{"formula": "Cu1 La2 Si3", "sg": "P-6m2", "xc": "PBEsol", "unit-cell volume [Å³]": 124.3, "number of formula units Z": 1, "volume per atom [Å³]": 20.71}
{"formula": "Mg2Ta2O7", "sg": "C2/m", "xc": "r²SCAN", "unit-cell volume (Z = 2) [Å³]": 297.6}
{"formula": "sulvanite Cu3VS4", "sg": "P-43m", "xc": "PBEsol", "unit-cell volume (Z = 1) [Å³]": 150.6, "volume per atom [Å³]": 18.83}
{"formula": "PbSi3C2Ge2", "sg": "P3m1", "xc": "PBE", "unit-cell volume (8 atoms) [Å³]": 133.4, "volume per atom [Å³]": 16.68}
{"formula": "Ni20 P13 Zr6", "sg": "P-6", "xc": "r²SCAN", "unit-cell volume [Å³]": 482.0, "number of atoms in the cell": 39}
{"formula": "Ba2 F2 S3 Si1", "sg": "Pnma", "xc": "r2SCAN+rVV10", "unit-cell volume [Å³]": 708.8, "number of formula units Z": 4, "volume per atom [Å³]": 22.15}
{"formula": "ordered Hf0.25Zr0.75Se2", "sg": "P-4m2", "xc": "PW91", "unit-cell volume (12 atoms) [Å³]": 289.2, "volume per atom [Å³]": 24.10}
{"formula": "orthorhombic PdSi", "xc": "SevenNet-l3i5 (machine-learned potential)", "unit-cell volume [Å³]": 121.1, "number of atoms in the cell": 8, "volume per atom [Å³]": 15.14}
{"formula": "Na1 Sb1 Te2 Zr2", "sg": "R-3m", "xc": "PBEsol", "unit-cell volume (hexagonal axes) [Å³]": 476.1, "number of formula units Z": 3}
{"formula": "GdC2", "sg": "I4/mmm", "xc": "optB86b-vdW", "unit-cell volume (6 atoms) [Å³]": 85.74}
{"formula": "C5 Cr1 Nb2 Zr2", "sg": "R-3m", "xc": "PBEsol", "remark": "doubtful", "unit-cell volume (hexagonal axes, 30 atoms) [Å³]": 334.5}
{"formula": "Na2O2·8H2O", "sg": "C2/c", "xc": "r2SCAN+rVV10", "unit-cell volume [Å³]": 877.0, "number of atoms in the cell": 112}
{"formula": "MnFeRu4Sn2", "sg": "P4/mmm", "xc": "r²SCAN", "unit-cell volume (Z = 1) [Å³]": 119.0}
{"formula": "Hg1 Te2 Zn1", "sg": "I-42d", "xc": "HSE06", "unit-cell volume [Å³]": 511.3, "number of formula units Z": 4, "volume per atom [Å³]": 31.96}
{"formula": "In4 Ir3", "sg": "R-3m", "xc": "r²SCAN", "unit-cell volume (hexagonal axes, Z = 3) [Å³]": 389.2}
{"formula": "Ti3InC2 MAX phase", "xc": "r²SCAN", "unit-cell volume [Å³]": 160.6, "number of atoms in the cell": 12, "volume per atom [Å³]": 13.38}